DFT results

compound; space group; theory; result
Cs2Rb2KSb2As2; C2/m; r²SCAN+rVV10; density of states at the Fermi energy including spin-orbit interaction 0.27 per eV per atom
CaAu6Si2; P4/mmm; DFT (r2SCAN); density of states at the Fermi energy including spin-orbit interaction 0.30 per eV per atom
Ca3InBi2N; Immm; r²SCAN+rVV10; density of states at the Fermi energy including spin-orbit interaction 0.11 per eV per atom
La2Ir2Te; P63/mmc; r²SCAN+rVV10; density of states at the Fermi energy including spin-orbit interaction 0.28 per eV per atom
TaCoRh; P63/mmc; DFT (r2SCAN); "density of states at the Fermi energy including spin-orbit interaction 0.50 per eV per atom; E_coh (SOC) 6.14 eV per atom"
Pt5GaAl2; Pbam; DFT (r2SCAN); density of states at the Fermi energy including spin-orbit interaction 0.33 per eV per atom
Ba6IrPt2; R-3; DFT (r2SCAN); density of states at the Fermi energy including spin-orbit interaction 0.74 per eV per atom
La3Al2Sn2; Immm; DFT (r2SCAN); density of states at the Fermi energy including spin-orbit interaction 0.41 per eV per atom
MgHf3Pd12; P4/mmm; DFT (r2SCAN); density of states at the Fermi energy including spin-orbit interaction 0.30 per eV per atom
YTeS; Immm; r²SCAN+rVV10; density of states at the Fermi energy including spin-orbit interaction 0.13 per eV per atom
ScHfNi4; F-43m; DFT (r2SCAN); "density of states at the Fermi energy including spin-orbit interaction 0.68 per eV per atom; E_coh (SOC) 5.19 eV per atom"
Ba8IrAgAu2; P2/m; DFT (r2SCAN); density of states at the Fermi energy including spin-orbit interaction 0.61 per eV per atom
PuRuSb; P-62m; DFT (r2SCAN); density of states at the Fermi energy including spin-orbit interaction 1.06 per eV per atom
Zr2MnOs3; R-3m; DFT (r2SCAN); "density of states at the Fermi energy including spin-orbit interaction 0.69 per eV per atom; E_coh (SOC) 6.75 eV per atom"
Sr2NiPt3Al4; P-4m2; DFT (r2SCAN); density of states at the Fermi energy including spin-orbit interaction 0.48 per eV per atom
ZrIn2Sb; P4mm; DFT (r2SCAN); density of states at the Fermi energy including spin-orbit interaction 0.41 per eV per atom
Zr3Ir2CuAl3; P-62m; DFT (r2SCAN); "density of states at the Fermi energy including spin-orbit interaction 0.31 per eV per atom; E_coh (SOC) 5.73 eV per atom"
Hf3Sn; P63/mmc; DFT (r2SCAN); density of states at the Fermi energy including spin-orbit interaction 0.69 per eV per atom
Ac5Am; Cmmm; DFT (r2SCAN); density of states at the Fermi energy including spin-orbit interaction 1.20 per eV per atom
HgAs2; I4122; r²SCAN+rVV10; density of states at the Fermi energy including spin-orbit interaction 0.10 per eV per atom
Ba2AuSn; P21/m; DFT (r2SCAN); density of states at the Fermi energy including spin-orbit interaction 0.60 per eV per atom
Sr3Sb2O; Cmcm; r²SCAN+rVV10; density of states at the Fermi energy including spin-orbit interaction 0.16 per eV per atom
Y6Pt5Ag; Immm; DFT (r2SCAN); density of states at the Fermi energy including spin-orbit interaction 0.60 per eV per atom
BaTl2Sb; P4mm; r²SCAN+rVV10; density of states at the Fermi energy including spin-orbit interaction 0.35 per eV per atom
Pd6Sn2Si; P-62m; DFT (r2SCAN); density of states at the Fermi energy including spin-orbit interaction 0.20 per eV per atom
FeCo2Ir; Fm-3m; DFT (r2SCAN); "density of states at the Fermi energy including spin-orbit interaction 0.80 per eV per atom; E_coh (SOC) 5.13 eV per atom"
Hg3CdH4; Immm; r²SCAN+rVV10; density of states at the Fermi energy including spin-orbit interaction 0.18 per eV per atom
Pt5Cu2Al; Pbam; DFT (r2SCAN); "density of states at the Fermi energy including spin-orbit interaction 0.56 per eV per atom; E_coh (SOC) 5.05 eV per atom"
Mg4Ir7Sb6; Im-3m; DFT (r2SCAN); density of states at the Fermi energy including spin-orbit interaction 0.24 per eV per atom
TiAuZn4; P6/mmm; DFT (r2SCAN); density of states at the Fermi energy including spin-orbit interaction 0.42 per eV per atom
Ag8Te; I4/mmm; DFT (r2SCAN); density of states at the Fermi energy including spin-orbit interaction 0.27 per eV per atom
Y4ZrSb5; I4/mmm; r²SCAN+rVV10; density of states at the Fermi energy including spin-orbit interaction 0.26 per eV per atom